Q: What does r²SCAN+rVV10 give for the (110) surface of Ca2SbF in Cmce (ending in F over Ca, from the bulk band edges)?
A: The surface ionization energy is 3.20 eV.

Task: estimate the DFT-HSE06 result for the (100) surface of Sr2BiV3O11 in P-1 (ending in half a plane of O over O, half a plane of O and V, from the bulk band edges).
Answer: surface ionization energy 7.93 eV